Simulation summary

N-type carriers in Sc$_2$GeO$_5$ in C2/c was studied in r²SCAN + spin-orbit coupling, where its Seebeck coefficient S at T = 900 K and doping concentration 1e+18 cm⁻³ equals -698 μV/K, its Seebeck coefficient S at T = 900 K and doping concentration 1e+19 cm⁻³ equals -500 μV/K, its Seebeck coefficient S at T = 900 K and doping concentration 1e+20 cm⁻³ equals -304 μV/K and its Seebeck coefficient S at T = 900 K and doping concentration 1e+21 cm⁻³ equals -123 μV/K.
Mobile holes (h⁺) in Hg$_4$BeSe$_5$ (mercury beryllium selenide) in I$\bar{4}$ was studied in r²SCAN + spin-orbit coupling (remark: The undoped crystal's own electrons and holes change the coefficient by 10 μV/K or more up to 10¹⁹ per cm³ at 300 K, up to 10¹⁹ at 600 K and up to 10²⁰ at 900 K, and the second set's often at heavier doping and lower temperature too. Those values, of which some even have their sign reversed, hang on the gap, and on giving electrons and holes the same relaxation time. r2SCAN usually makes a gap too narrow. HSE06 gives these bands a gap of 0.50 eV), where its Seebeck coefficient S at T = 900 K and doping concentration 1e+18 cm⁻³ equals -76 μV/K, its Seebeck coefficient S at T = 900 K and doping concentration 1e+19 cm⁻³ equals 3 μV/K, its Seebeck coefficient S at T = 900 K and doping concentration 1e+20 cm⁻³ equals 248 μV/K and its Seebeck coefficient S at T = 900 K and doping concentration 1e+21 cm⁻³ equals 126 μV/K.
Within HSE06 + spin-orbit coupling, n-type carriers in Ba$_2$ZnHfS$_5$ (barium zinc hafnium sulfide) in Cmc2$_1$ is found to have a Seebeck coefficient S at T = 900 K and doping concentration 1e+18 cm⁻³ of -597 μV/K, a Seebeck coefficient S at T = 900 K and doping concentration 1e+19 cm⁻³ of -399 μV/K, a Seebeck coefficient S at T = 900 K and doping concentration 1e+20 cm⁻³ of -206 μV/K and a Seebeck coefficient S at T = 900 K and doping concentration 1e+21 cm⁻³ of -48 μV/K.
Mobile holes (h⁺) in coesite (silica) was studied in r²SCAN + spin-orbit coupling, where its Seebeck coefficient S at T = 900 K and doping concentration 1e+18 cm⁻³ equals 829 μV/K, its Seebeck coefficient S at T = 900 K and doping concentration 1e+19 cm⁻³ equals 631 μV/K, its Seebeck coefficient S at T = 900 K and doping concentration 1e+20 cm⁻³ equals 433 μV/K and its Seebeck coefficient S at T = 900 K and doping concentration 1e+21 cm⁻³ equals 239 μV/K.
Within r²SCAN + spin-orbit coupling, n-type carriers in wurtzite aluminum nitride in P6$_3$mc is found to have a Seebeck coefficient S at T = 900 K and doping concentration 1e+18 cm⁻³ of -488 μV/K, a Seebeck coefficient S at T = 900 K and doping concentration 1e+19 cm⁻³ of -292 μV/K and a Seebeck coefficient S at T = 900 K and doping concentration 1e+20 cm⁻³ of -122 μV/K.
N-type carriers in Al$_4$SiO$_8$ in C2/m was studied in HSE06 + spin-orbit coupling, where its Seebeck coefficient S at T = 900 K and doping concentration 1e+18 cm⁻³ equals -522 μV/K, its Seebeck coefficient S at T = 900 K and doping concentration 1e+19 cm⁻³ equals -326 μV/K and its Seebeck coefficient S at T = 900 K and doping concentration 1e+20 cm⁻³ equals -146 μV/K.
N-type carriers in BaSnS$_2$ (barium tin sulfide) in P2$_1$/c was studied in HSE06 + spin-orbit coupling, where its Seebeck coefficient S at T = 900 K and doping concentration 1e+18 cm⁻³ equals -679 μV/K, its Seebeck coefficient S at T = 900 K and doping concentration 1e+19 cm⁻³ equals -481 μV/K, its Seebeck coefficient S at T = 900 K and doping concentration 1e+20 cm⁻³ equals -286 μV/K and its Seebeck coefficient S at T = 900 K and doping concentration 1e+21 cm⁻³ equals -112 μV/K.
Within HSE06 + spin-orbit coupling, holes in CdAsP in I212121 is found to have a Seebeck coefficient S at T = 900 K and doping concentration 1e+18 cm⁻³ of 650 μV/K, a Seebeck coefficient S at T = 900 K and doping concentration 1e+19 cm⁻³ of 459 μV/K, a Seebeck coefficient S at T = 900 K and doping concentration 1e+20 cm⁻³ of 265 μV/K and a Seebeck coefficient S at T = 900 K and doping concentration 1e+21 cm⁻³ of 97 μV/K.
Holes in La3MgAlS7 in P63 was studied in r²SCAN + spin-orbit coupling, where its Seebeck coefficient S at T = 900 K and doping concentration 1e+18 cm⁻³ equals 711 μV/K, its Seebeck coefficient S at T = 900 K and doping concentration 1e+19 cm⁻³ equals 513 μV/K, its Seebeck coefficient S at T = 900 K and doping concentration 1e+20 cm⁻³ equals 317 μV/K and its Seebeck coefficient S at T = 900 K and doping concentration 1e+21 cm⁻³ equals 137 μV/K.
N-type carriers in Sr$_3$Ga$_2$N$_4$ (strontium gallium nitride) in C2/c was studied in HSE06 + spin-orbit coupling, where its Seebeck coefficient S at T = 900 K and doping concentration 1e+18 cm⁻³ equals -465 μV/K, its Seebeck coefficient S at T = 900 K and doping concentration 1e+19 cm⁻³ equals -272 μV/K and its Seebeck coefficient S at T = 900 K and doping concentration 1e+20 cm⁻³ equals -113 μV/K.
Within HSE06 + spin-orbit coupling, holes in InF3 in R-3c is found to have a Seebeck coefficient S at T = 900 K and doping concentration 1e+18 cm⁻³ of 865 μV/K, a Seebeck coefficient S at T = 900 K and doping concentration 1e+19 cm⁻³ of 666 μV/K, a Seebeck coefficient S at T = 900 K and doping concentration 1e+20 cm⁻³ of 468 μV/K and a Seebeck coefficient S at T = 900 K and doping concentration 1e+21 cm⁻³ of 271 μV/K.
Mobile holes (h⁺) in Li$_2$CeP$_2$ (lithium cerium phosphide) in P$\bar{3}$m1 was studied in HSE06 + spin-orbit coupling, where its Seebeck coefficient S at T = 900 K and doping concentration 1e+18 cm⁻³ equals 799 μV/K, its Seebeck coefficient S at T = 900 K and doping concentration 1e+19 cm⁻³ equals 618 μV/K, its Seebeck coefficient S at T = 900 K and doping concentration 1e+20 cm⁻³ equals 422 μV/K and its Seebeck coefficient S at T = 900 K and doping concentration 1e+21 cm⁻³ equals 238 μV/K.
Within HSE06 + spin-orbit coupling, holes in BiGaCl4 in C2/c is found to have a Seebeck coefficient S at T = 900 K and doping concentration 1e+18 cm⁻³ of 771 μV/K, a Seebeck coefficient S at T = 900 K and doping concentration 1e+19 cm⁻³ of 572 μV/K, a Seebeck coefficient S at T = 900 K and doping concentration 1e+20 cm⁻³ of 374 μV/K and a Seebeck coefficient S at T = 900 K and doping concentration 1e+21 cm⁻³ of 173 μV/K.
Within HSE06 + spin-orbit coupling, n-type carriers in Mg$_3$In$_2$Se$_6$ (magnesium indium selenide) in R3 is found to have a Seebeck coefficient S at T = 900 K and doping concentration 1e+18 cm⁻³ of -437 μV/K, a Seebeck coefficient S at T = 900 K and doping concentration 1e+19 cm⁻³ of -245 μV/K and a Seebeck coefficient S at T = 900 K and doping concentration 1e+20 cm⁻³ of -92 μV/K.
Within HSE06 + spin-orbit coupling, mobile holes (h⁺) in BaTeSe in Imm2 is found to have a Seebeck coefficient S at T = 900 K and doping concentration 1e+18 cm⁻³ of -13 μV/K, a Seebeck coefficient S at T = 900 K and doping concentration 1e+19 cm⁻³ of -13 μV/K, a Seebeck coefficient S at T = 900 K and doping concentration 1e+20 cm⁻³ of -15 μV/K and a Seebeck coefficient S at T = 900 K and doping concentration 1e+21 cm⁻³ of -35 μV/K.
Mobile holes (h⁺) in aluminum arsenate (AlAsO$_4$) in P3$_1$21 was studied in r²SCAN + spin-orbit coupling (remark: The holes are so heavy that they may hop rather than move in bands, which the calculation assumes), where its Seebeck coefficient S at T = 900 K and doping concentration 1e+18 cm⁻³ equals 897 μV/K, its Seebeck coefficient S at T = 900 K and doping concentration 1e+19 cm⁻³ equals 699 μV/K, its Seebeck coefficient S at T = 900 K and doping concentration 1e+20 cm⁻³ equals 500 μV/K and its Seebeck coefficient S at T = 900 K and doping concentration 1e+21 cm⁻³ equals 303 μV/K.
Mobile holes (h⁺) in cesium tribromide (CsBr$_3$) in Pnma was studied in HSE06 + spin-orbit coupling, where its Seebeck coefficient S at T = 900 K and doping concentration 1e+18 cm⁻³ equals 770 μV/K, its Seebeck coefficient S at T = 900 K and doping concentration 1e+19 cm⁻³ equals 572 μV/K, its Seebeck coefficient S at T = 900 K and doping concentration 1e+20 cm⁻³ equals 373 μV/K and its Seebeck coefficient S at T = 900 K and doping concentration 1e+21 cm⁻³ equals 170 μV/K.
Within r²SCAN + spin-orbit coupling, n-type carriers in GeAs$_4$Se$_7$ in P$\bar{3}$m1 (remark: The undoped crystal's own electrons and holes change the coefficient by 10 μV/K or more up to 10¹⁸ per cm³ at 600 K and up to 10¹⁹ at 900 K, and the second set's often at heavier doping and lower temperature too. Those values hang on the gap, and on giving electrons and holes the same relaxation time. r2SCAN usually makes a gap too narrow. HSE06 gives these bands a gap of 0.66 eV) is found to have a Seebeck coefficient S at T = 900 K and doping concentration 1e+18 cm⁻³ of -71 μV/K, a Seebeck coefficient S at T = 900 K and doping concentration 1e+19 cm⁻³ of -201 μV/K, a Seebeck coefficient S at T = 900 K and doping concentration 1e+20 cm⁻³ of -213 μV/K and a Seebeck coefficient S at T = 900 K and doping concentration 1e+21 cm⁻³ of -128 μV/K.
Within r²SCAN + spin-orbit coupling, mobile holes (h⁺) in WLaBO$_6$ in P2$_1$ is found to have a Seebeck coefficient S at T = 900 K and doping concentration 1e+18 cm⁻³ of 856 μV/K, a Seebeck coefficient S at T = 900 K and doping concentration 1e+19 cm⁻³ of 658 μV/K, a Seebeck coefficient S at T = 900 K and doping concentration 1e+20 cm⁻³ of 460 μV/K and a Seebeck coefficient S at T = 900 K and doping concentration 1e+21 cm⁻³ of 262 μV/K.
N-type carriers in yttrium oxyfluoride (YOF) in Pnma was studied in r²SCAN + spin-orbit coupling, where its Seebeck coefficient S at T = 900 K and doping concentration 1e+18 cm⁻³ equals -722 μV/K, its Seebeck coefficient S at T = 900 K and doping concentration 1e+19 cm⁻³ equals -525 μV/K, its Seebeck coefficient S at T = 900 K and doping concentration 1e+20 cm⁻³ equals -340 μV/K and its Seebeck coefficient S at T = 900 K and doping concentration 1e+21 cm⁻³ equals -199 μV/K.
N-type carriers in ZrPO$_4$F in C2/c was studied in r²SCAN + spin-orbit coupling, where its Seebeck coefficient S at T = 900 K and doping concentration 1e+18 cm⁻³ equals -784 μV/K, its Seebeck coefficient S at T = 900 K and doping concentration 1e+19 cm⁻³ equals -585 μV/K, its Seebeck coefficient S at T = 900 K and doping concentration 1e+20 cm⁻³ equals -387 μV/K and its Seebeck coefficient S at T = 900 K and doping concentration 1e+21 cm⁻³ equals -192 μV/K.
Mobile holes (h⁺) in Mg$_3$SnC$_4$O$_{12}$ in R32 was studied in r²SCAN + spin-orbit coupling (remark: The holes are so heavy that they may hop rather than move in bands, which the calculation assumes), where its Seebeck coefficient S at T = 900 K and doping concentration 1e+18 cm⁻³ equals 817 μV/K, its Seebeck coefficient S at T = 900 K and doping concentration 1e+19 cm⁻³ equals 618 μV/K, its Seebeck coefficient S at T = 900 K and doping concentration 1e+20 cm⁻³ equals 419 μV/K and its Seebeck coefficient S at T = 900 K and doping concentration 1e+21 cm⁻³ equals 217 μV/K.
Within r²SCAN + spin-orbit coupling, electrons in TaVO5 in P21/c is found to have a Seebeck coefficient S at T = 900 K and doping concentration 1e+18 cm⁻³ of -633 μV/K, a Seebeck coefficient S at T = 900 K and doping concentration 1e+19 cm⁻³ of -436 μV/K, a Seebeck coefficient S at T = 900 K and doping concentration 1e+20 cm⁻³ of -244 μV/K and a Seebeck coefficient S at T = 900 K and doping concentration 1e+21 cm⁻³ of -78 μV/K.
N-type carriers in MoWSe$_3$S in P$\bar{6}$m2 was studied in r²SCAN + spin-orbit coupling (remark: The undoped crystal's own electrons and holes change the coefficient by 10 μV/K or more up to 10¹⁸ per cm³ at 600 K and up to 10¹⁹ at 900 K, and the second set's often at heavier doping and lower temperature too. Those values hang on the gap, and on giving electrons and holes the same relaxation time. r2SCAN usually makes a gap too narrow. HSE06 gives these bands a gap of 0.79 eV), where its Seebeck coefficient S at T = 900 K and doping concentration 1e+18 cm⁻³ equals -200 μV/K, its Seebeck coefficient S at T = 900 K and doping concentration 1e+19 cm⁻³ equals -327 μV/K, its Seebeck coefficient S at T = 900 K and doping concentration 1e+20 cm⁻³ equals -167 μV/K and its Seebeck coefficient S at T = 900 K and doping concentration 1e+21 cm⁻³ equals -93 μV/K.